Calculated properties

We ran r2SCAN on EuPt5 (P6/mmm) and found that its total spin moment is 0.00 μB/formula unit.

We ran r2SCAN on Nd7Ru8O24 (Pm) (remark: 4f moments left out) and found that its total spin moment is 11.00 μB/formula unit.

We ran PBEsol on MnIrP (P-62m) (remark: another spin order may be lower) and found that its total spin moment is 3.03 μB/formula unit.

We ran DD-r2SCANH on Ag2MnSnBr6 (R-3) (remark: other calculations of this phase find no net moment) and found that its total spin moment is 5.0 μB/formula unit.

We ran r2SCAN+rVV10 on TlCd2Se3 (P1) and found that its total spin moment is 0.00 μB/formula unit.

We ran RPBE on Ru9Hg3BC2 (P-3m1) (remark: another spin order may be lower) and found that its total spin moment is 3.48 μB/formula unit.

When Ta3Mn3C (P4mm) is calculated with r2SCAN, the total spin moment is 2.68 μB/formula unit.

When MnHg2In4Pb2 (P2/m) is calculated with r2SCAN, the total spin moment is 0.00 μB/formula unit.

We ran r2SCAN+rVV10 on NiHf2Te2 (R3m) and found that its total spin moment is 0.87 μB/formula unit.

We ran r2SCAN on TiMnFe4 (P3m1) and found that its total spin moment is 11.8 μB/formula unit.

When LaPd2O4 (I41/a) is calculated with r2SCAN (remark: the magnetic order is undecided), the total spin moment is 0.46 μB/formula unit.

When PbBiCuTe3 (Pnma) is calculated with HSE06, the total spin moment is 0.00 μB/formula unit.

When Lu4B2O9 (P21/c) is calculated with PBE0, the total spin moment is 0.00 μB/formula unit.

We ran HSE06 on Mg2GdLi (I4/mmm) and found that its total spin moment is 0.00 μB/formula unit.

We ran LDA on CuMn2InS4 (I-42m) and found that its total spin moment is 0.00 μB/formula unit.

We ran r2SCAN0 on SnO2 (C2/m) and found that its total spin moment is 0.00 μB/formula unit.